First-principles data

r2SCAN run on HgS2Zn (Pmc21) (remark: signs depend on the cell's orientation) finished: piezoelectric charge coefficient d15 = -14.2 pC/N, piezoelectric charge coefficient d24 = -11.1 pC/N, piezoelectric charge coefficient d31 = -3.5 pC/N, piezoelectric charge coefficient d32 = -5.4 pC/N, piezoelectric charge coefficient d33 = 7.2 pC/N
r2SCAN+rVV10 and r2SCAN run on AuScTe2 (P-421m) (remark: signs depend on the cell's orientation) finished: piezoelectric charge coefficient d14 = -21.8 pC/N, piezoelectric charge coefficient d36 = -17.8 pC/N
r2SCAN+U and HSE06 run on FeMn2O6Ta (R3) (remark: signs depend on the cell's orientation) finished: piezoelectric charge coefficient d11 = -0.4 pC/N, piezoelectric charge coefficient d14 = 2.9 pC/N, piezoelectric charge coefficient d15 = 15.8 pC/N, piezoelectric charge coefficient d22 = 4.8 pC/N, piezoelectric charge coefficient d31 = -1.9 pC/N, piezoelectric charge coefficient d33 = 10.1 pC/N
r2SCAN run on Mg2VN3 (Cmc21) (remark: signs depend on the cell's orientation) finished: piezoelectric charge coefficient d15 = 2.2 pC/N, piezoelectric charge coefficient d24 = 1.6 pC/N, piezoelectric charge coefficient d31 = 10.9 pC/N, piezoelectric charge coefficient d32 = 13.8 pC/N, piezoelectric charge coefficient d33 = -33.2 pC/N
r2SCAN run on Lu2Si2O7 (P43212) (remark: signs depend on the cell's orientation) finished: piezoelectric charge coefficient d14 = 1.4 pC/N
r2SCAN run on CdSe5Zn4 (P3m1) (remark: signs depend on the cell's orientation) finished: piezoelectric charge coefficient d15 = -3.4 pC/N, piezoelectric charge coefficient d22 = 1.4 pC/N, piezoelectric charge coefficient d31 = -0.8 pC/N, piezoelectric charge coefficient d33 = 0.9 pC/N
r2SCAN run on AlIrTiZn (F-43m) (remark: signs depend on the cell's orientation) finished: piezoelectric charge coefficient d14 = 4.7 pC/N
r2SCAN run on orthorhombic lanthanum dititanate (Cmc21) (remark: signs depend on the cell's orientation) finished: piezoelectric charge coefficient d15 = -12.6 pC/N, piezoelectric charge coefficient d24 = 13.7 pC/N, piezoelectric charge coefficient d31 = 20.6 pC/N, piezoelectric charge coefficient d32 = -1.4 pC/N, piezoelectric charge coefficient d33 = -43.8 pC/N
r2SCAN run on AgScSe2 (P212121) (remark: signs depend on the cell's orientation) finished: piezoelectric charge coefficient d14 = -3.7 pC/N, piezoelectric charge coefficient d25 = -2.9 pC/N, piezoelectric charge coefficient d36 = -8.0 pC/N
r2SCAN+U and HSE06 run on CoO6RhSr (P1) (remark: signs depend on the cell's orientation) finished: piezoelectric charge coefficient d11 = 2.5 pC/N, piezoelectric charge coefficient d12 = -2.2 pC/N, piezoelectric charge coefficient d13 = -1.4 pC/N, piezoelectric charge coefficient d14 = -5.0 pC/N, piezoelectric charge coefficient d15 = -2.7 pC/N, piezoelectric charge coefficient d16 = 0.8 pC/N
r2SCAN run on HgGa4As4S (R3m) (remark: signs depend on the cell's orientation) finished: piezoelectric charge coefficient d15 = 2.1 pC/N, piezoelectric charge coefficient d22 = 1.0 pC/N, piezoelectric charge coefficient d31 = 0.8 pC/N, piezoelectric charge coefficient d33 = 0.0 pC/N
r2SCAN run on Ge5Si11 (P1) (remark: signs depend on the cell's orientation) finished: piezoelectric charge coefficient d11 = 0.0 pC/N, piezoelectric charge coefficient d12 = 0.0 pC/N, piezoelectric charge coefficient d13 = 0.0 pC/N, piezoelectric charge coefficient d14 = 0.0 pC/N, piezoelectric charge coefficient d15 = 0.0 pC/N, piezoelectric charge coefficient d16 = 0.0 pC/N
r2SCAN run on AgAlS4Zn2 (I-42m) (remark: signs depend on the cell's orientation) finished: piezoelectric charge coefficient d14 = -5.2 pC/N, piezoelectric charge coefficient d36 = -2.6 pC/N
r2SCAN run on Si2ON2 (Cmc21) (remark: signs depend on the cell's orientation) finished: piezoelectric charge coefficient d15 = 2.6 pC/N, piezoelectric charge coefficient d24 = 0.9 pC/N, piezoelectric charge coefficient d31 = 0.8 pC/N, piezoelectric charge coefficient d32 = 0.4 pC/N, piezoelectric charge coefficient d33 = -1.1 pC/N
r2SCAN+rVV10 and r2SCAN run on Cu2HgI4 (cuprous mercuric iodide) (P-42m) (remark: signs depend on the cell's orientation) finished: piezoelectric charge coefficient d14 = -25.3 pC/N, piezoelectric charge coefficient d36 = -17.7 pC/N
r2SCAN run on BeCN2 (I-42d) (remark: signs depend on the cell's orientation) finished: piezoelectric charge coefficient d14 = -3.7 pC/N, piezoelectric charge coefficient d36 = 2.2 pC/N